First-principles data

* CrMg₆O₈Zn [P4/mmm, no. 123]: r2SCAN meta-GGA Curie point temperature 271 K, molecular-field ordering temperature 581 K, Weiss constant θ 581 K
* CdCr₄MnS₈ [F4̄3m, no. 216]: r2SCAN meta-GGA Curie point temperature 97 K, molecular-field ordering temperature 205 K, Weiss constant θ 100 K, width of the magnon spectrum 57 meV, spin wave stiffness parameter D_sw 73 meV Å², exchange stiffness constant A_ex 0.77 pJ/m
* Li3Mn2Cl8 [C2/m]: r2SCAN meta-GGA Curie point temperature 95 K, molecular-field ordering temperature 118 K, Weiss constant θ 118 K, width of the magnon spectrum 24 meV
* Cl₈CoFe₂Rb [P1̄, no. 2]: r2SCAN meta-GGA Curie point temperature 110 K, molecular-field ordering temperature 193 K, Weiss constant θ -133 K, width of the magnon spectrum 47 meV
* CeCrCsO₄ [Imma, no. 74]: r2SCAN+U Curie point temperature 31 K, molecular-field ordering temperature 46 K, Weiss constant θ 46 K, width of the magnon spectrum 16 meV, spin wave stiffness parameter D_sw 30 meV Å², exchange stiffness constant A_ex 0.32 pJ/m
* Ba₂CaO₆Ta [C2/m, no. 12]: r2SCAN meta-GGA Curie point temperature 115 K, molecular-field ordering temperature 160 K, Weiss constant θ 160 K, width of the magnon spectrum 752 meV
* CrNbO₆Sc [P3̄1c, no. 163]: r2SCAN+U Curie point temperature 41 K, molecular-field ordering temperature 52 K, Weiss constant θ 52 K, width of the magnon spectrum 18 meV, spin wave stiffness parameter D_sw 60 meV Å², exchange stiffness constant A_ex 0.48 pJ/m
* Co₃GaMo₂ [P6₃/mmc, no. 194]: r2SCAN meta-GGA Curie point temperature 1020 K, molecular-field ordering temperature 1750 K, Weiss constant θ 1750 K, width of the magnon spectrum 673 meV
* vanadium disulfate (V(SO₄)₂) [P1, no. 1]: r2SCAN+U Curie point temperature 11 K, molecular-field ordering temperature 22 K, Weiss constant θ 20 K, width of the magnon spectrum 22 meV, spin wave stiffness parameter D_sw 35 meV Å², exchange stiffness constant A_ex 0.10 pJ/m
* HfMn₂O₆Sn [R3, no. 146]: r2SCAN+U Curie point temperature 38 K, molecular-field ordering temperature 58 K, Weiss constant θ -88 K, width of the magnon spectrum 6.8 meV
* Ta6VMn5 [Cmmm]: r2SCAN meta-GGA Curie point temperature 186 K, molecular-field ordering temperature 244 K, Weiss constant θ 244 K, width of the magnon spectrum 257 meV
* BiCa₂MnO₆ [Cmc2₁, no. 36]: r2SCAN+U Curie point temperature 12 K, molecular-field ordering temperature 17 K, Weiss constant θ 17 K, width of the magnon spectrum 8.7 meV, spin wave stiffness parameter D_sw 19 meV Å², exchange stiffness constant A_ex 0.11 pJ/m